Calculated properties

## spinel Cu2GeO4 (space group I41/amd), double counting: following, bands: pbesol, kelvin: 600
PBEsol+DMFT at 600 K results
proportion of states on the magnetic ions at the poorer edge of the DMFT band gap, defined as 0 if the gap is absent or set by a broad band: 54 %

## La2BiCoTiN3 (space group P4/nmm), double counting: fixed, bands: pbesol, kelvin: 600
PBEsol+DMFT at 600 K with a fixed double counting results
proportion of states on the magnetic ions at the poorer edge of the DMFT band gap, defined as 0 if the gap is absent or set by a broad band: 0.00 %

## PdCoS2 (space group C2, No. 5), u: 6.3, double counting: fixed, bands: pbesol, kelvin: 600
PBEsol+DMFT at 600 K with U = 6.3 eV and a fixed double counting results
proportion of states on the magnetic ions at the poorer edge of the DMFT band gap, defined as 0 if the gap is absent or set by a broad band: 0.00 %

## V2Ti6MgLi3N12 (space group P-1, No. 2), double counting: following, bands: pbesol, kelvin: 600
PBEsol+DMFT at 600 K results
proportion of states on the magnetic ions at the poorer edge of the DMFT band gap, defined as 0 if the gap is absent or set by a broad band: 0.00 %

## Ga4CuMn5 (space group P4/mmm, No. 123), double counting: fixed, bands: pbesol, kelvin: 600
PBEsol+DMFT at 600 K with a fixed double counting results
proportion of states on the magnetic ions at the poorer edge of the DMFT band gap, defined as 0 if the gap is absent or set by a broad band: 0.00 %
site-averaged persistent magnetic moment μ_Mn in DMFT: 3.11 μ_B

## B2 FeTi, u: 1.0, j: 0.2, double counting: fixed, bands: r2scan, kelvin: 600
r2SCAN+DMFT at 600 K with U = 1 eV, J = 0.2 eV and a fixed double counting results
proportion of states on the magnetic ions at the poorer edge of the DMFT band gap, defined as 0 if the gap is absent or set by a broad band: 0.00 %

## NiFeSbAs (space group Pmn2_1, No. 31), double counting: fixed, bands: r2scan, kelvin: 600
r2SCAN+DMFT at 600 K with a fixed double counting results
proportion of states on the magnetic ions at the poorer edge of the DMFT band gap, defined as 0 if the gap is absent or set by a broad band: 0.00 %

## W6Mn23 (space group R-3m), double counting: fixed, bands: pbesol, kelvin: 600
PBEsol+DMFT at 600 K with a fixed double counting results
proportion of states on the magnetic ions at the poorer edge of the DMFT band gap, defined as 0 if the gap is absent or set by a broad band: 0.00 %
site-averaged persistent magnetic moment μ_Mn in DMFT: 1.09 μ_B

## Ti2SiC MAX phase
PBEsol+DMFT at 600 K with a fixed double counting results
proportion of states on the magnetic ions at the poorer edge of the DMFT band gap, defined as 0 if the gap is absent or set by a broad band: 0.00 %

## Fe3O4 (space group Cmcm, No. 63)
PBEsol+DMFT at 600 K results
proportion of states on the magnetic ions at the poorer edge of the DMFT band gap, defined as 0 if the gap is absent or set by a broad band: 29 %

## InPd6Ni (space group Fm-3m, No. 225), double counting: fixed, kelvin: 600
PBEsol+DMFT at 600 K with a fixed double counting results
proportion of states on the magnetic ions at the poorer edge of the DMFT band gap, defined as 0 if the gap is absent or set by a broad band: 0.00 %

## V2Rh3O10 (space group P4_2/mnm, No. 136), double counting: fixed, bands: pbesol, kelvin: 600
PBEsol+DMFT at 600 K with a fixed double counting results
proportion of states on the magnetic ions at the poorer edge of the DMFT band gap, defined as 0 if the gap is absent or set by a broad band: 0.00 %